Calculated properties

When As2OSr4 (P2_1/m) is calculated with r2SCAN+rVV10, the effective electron mass along a* is 0.16 m₀, the electron mass parallel to the b-axis is 0.18 m₀ and the effective electron mass in the c direction is 0.40 m₀.
When MnGeOSe (P21/c) is calculated with r2SCAN meta-GGA, the electron effective mass me* at 4° from a is 1.1 m₀, the electron mass parallel to the b-axis is 1.3 m₀ and the electron effective mass at 4° from c* is 1.7 m₀.
When CrTaMoO6 (chromium tantalum molybdenum oxide) (C2/c) is calculated with r2SCAN+U, the electron effective mass at 20° from c* is 1.3 m₀, the electron effective mass me* at 20° from a is 5.6 m₀ and the electron mass parallel to the b-axis is 10 m₀.
When C17H12F12N12 (I-4) is calculated with r2SCAN+rVV10, the effective electron mass in the c direction is 24 m₀.
We ran r2SCAN+rVV10 on Na3Sr3Sb2As (P-62m) and found that its effective mass of conduction electrons within the a–b plane is 0.88 m₀ and its effective electron mass in the c direction is 0.14 m₀.
When EuO6PdSb (P-31c) is calculated with r2SCAN meta-GGA, the effective mass of conduction electrons within the a–b plane is 21 m₀ and the effective electron mass in the c direction is 16 m₀.
When NiIn2TiO6 (nickel indium titanium oxide) (R3) is calculated with r2SCAN+U, the effective mass of conduction electrons within the a–b plane is 0.39 m₀ and the effective electron mass in the c direction is 0.59 m₀.
We ran r2SCAN meta-GGA on Na6RuF12 (sodium ruthenium fluoride) (P-1) and found that its electron effective mass along a direction 16° from [1−11] is 37 m₀.
We ran r2SCAN meta-GGA on CaCuAs2O7 (P21/c) and found that its electron effective mass along a direction 15° from [10−1] is 14 m₀ and its electron mass parallel to the b-axis is 26 m₀.
When C13H10N2O (P2_1) is calculated with r2SCAN+rVV10, the electron effective mass me* at 18° from a is 2.8 m₀, the electron effective mass at 18° from c* is 4.3 m₀ and the electron mass parallel to the b-axis is 4.8 m₀.
When Rb4Ac3InO8 (R-3m) is calculated with r2SCAN meta-GGA, the effective mass of conduction electrons within the a–b plane is 0.32 m₀ and the effective electron mass in the c direction is 0.42 m₀.
We ran r2SCAN+rVV10 on C38H24Co2N6O10 (P-1) and found that its electron effective mass along a direction 4° from [111] is 3.0 m₀, its electron effective mass along a direction 12° from [1−11] is 12 m₀ and its electron effective mass me* at 20° from a is 32 m₀.